Computed values

We ran PBEsol+DMFT on MoPt2 (Immm) ((100)-plane biaxial strain: -0.8%) and found that its γ is 4.818 mJ/(mol K²). When Ni3In2 (P-3m1) is calculated with PBEsol+DMFT, the γ is 13.420 mJ/(mol K²). We ran PBEsol+DMFT on ZnNb2Se6 (C2/m) and found that its γ is 4.338 mJ/(mol K²). When the (110) surface of Mg2NiAg (Fm-3m) (6.7 Å film) is calculated with PBEsol+DMFT, the γ is 5.484 mJ/(mol K²).